DFT results

At the DFT (PBEsol) level, Li3Dy (Fm-3m) shows a maximum local spin moment of 4.547 Bohr magnetons.
According to r²SCAN+U shifted to the HSE06 gap, BaDy2NiO5 (Immm) has a static refractive index n(0) of 2.02, a high-frequency dielectric constant of 4.09, a 589 nm refractive index of 2.06, a birefringence in the long-wavelength limit of 0.033, a refractive-index anisotropy at 589 nm of 0.037 and a Vd of 36.
At the hybrid DFT (HSE06) level, FeGeOSe (P2_12_12_1) shows a computed band-gap energy of 1.75 eV.
According to hybrid DFT (HSE06), Li4RhSbO6 (C2) has a computed smallest direct gap of 4.27 eV, a computed energy gap including spin-orbit interaction of 4.19 eV and a computed Eg^dir (with SOC) of 4.26 eV.
According to r²SCAN+U shifted to the HSE06 gap, Ca2ZrMoO6 (P2_1/c) has a computed absorption threshold measured from the band-gap energy of 0.24 eV, a direct absorption edge (α = 10 μm⁻¹) of 2.94 eV, an optical absorption coefficient for vertical transitions at a wavelength of 589 nm of 4.3 per μm and an ideal solar cell efficiency η (thickness L = 0.5 μm, direct absorption) of 14.2 %.
At the hybrid DFT (HSE06) level, RuCu4Ag4 (I4/mmm) shows a density of states within about 0.2 eV of the Fermi energy of 0.307 states/eV per atom, a spin polarization near EF of -29.18 % and a maximum local spin moment of 1.693 Bohr magnetons.
According to r²SCAN+rVV10, K4La3ScTe8 (R-3m) has a K 3p electron count per atom (filled states) of 6.0, an occupied K 3p band center relative to the valence band maximum of -13.54 eV, a La 5d electron count per atom (filled states) of 1.8, a La 4f electron count per atom (filled states) of 0.2, an occupied La 4f band center relative to the valence band maximum of -0.81 eV and a Sc 3d electron count per atom (filled states) of 1.6.
At the r²SCAN+U level, NaCuCrCl6 (C2) shows an average Bader volume of Na of 9.7 Å³, an average Bader volume of Cu of 10.5 Å³, an average Bader volume of Cr of 9.1 Å³ and an average Bader volume of Cl of 28.9 Å³.